## Rb2KAg3P2 (No. 166)
r²SCAN+rVV10 results
heat of formation: -0.36 eV atom⁻¹

## La2Au2Zn (P4/mbm)
DFT-r2SCAN results
free-carrier plasma energy without interband screening: 3.90 eV
lowest principal unscreened plasma frequency: 3.72 eV
first (lowest) plasmon energy: 11.84 eV
localised surface plasmon Q factor (−ε1/ε2) for 633 nm light: 0.68
percentage of solar radiation absorbed by an opaque slab: 37 %
luminous transmittance of a 10 nm thick film: 43 %

## NaHS (No. 39), on the lattice of AgHS
r²SCAN+D3(BJ) results
conduction-band effective mass: 0.38 m0

## Na2SnSiS4 (No. 31)
r²SCAN+rVV10 results
mean atomic volume: 24.0 Å^3/atom

## Ag3Cu (P4/nmm), (100) surface, 7.1 Å film
MACE-MPA-0 (machine-learned potential) results
surface energy σ: 0.91 J/m2

## CdB2TiO6 (No. 148)
DFT-HSE06 results
lowest zone-center optical phonon frequency (negative if imaginary): 140.0 cm^-1

## Sc2ZrTaOs4 (P4/mmm)
DFT-r2SCAN results
shear modulus of elasticity: 116 GPa
Young's modulus E: 297 GPa

## B2 LuIr (No. 221)
DFT-r2SCAN results
Drude plasma frequency: 3.91 eV
√⟨v_F²⟩: 5.59 ×10⁵ m/s
ρ0λ product: 20.0 ×10⁻¹⁶ Ω m²